DFT results

Task: estimate the r2SCAN meta-GGA result for Sr2B5O9(OH) (space group P21/c).
Answer: unit cell volume 774.0 Å³ and number of atoms in the cell 72

Task: estimate the r²SCAN+rVV10 result for CuHg2AlSe4 (space group I-4, No. 82).
Answer: unit cell volume (16 atoms) 397.4 Å³

Task: estimate the DFT (PBE) result for copper indium sulfide (space group P3m1, No. 156).
Answer: unit cell volume (4 atoms) 87.91 Å³ and volume per atom 21.98 Å³

Task: estimate the DFT (PBEsol) result for CuAlSn2O6 (space group R3, No. 146).
Answer: unit cell volume (hexagonal axes, Z = 3) 327.4 Å³

Q: What does r2SCAN meta-GGA give for YHfSb (space group I4/mmm, No. 139)?
A: The unit cell volume is 299.9 Å³, the number of atoms in the cell is 12 and the volume per atom is 24.99 Å³.

Q: What does PET-MAD-S 1.6 (machine-learned potential) give for Pb2Ca2SbBiSe (space group I4mm)?
A: The unit cell volume (14 atoms) is 475.2 Å³.

Q: What does HSEsol give for Cs2AlH3 (space group Cmcm, No. 63)?
A: The unit cell volume (Z = 4) is 628.6 Å³ and the volume per atom is 26.19 Å³.

Q: What does r2SCAN meta-GGA give for gamma-sodium molybdate?
A: The unit cell volume (56 atoms) is 835.5 Å³.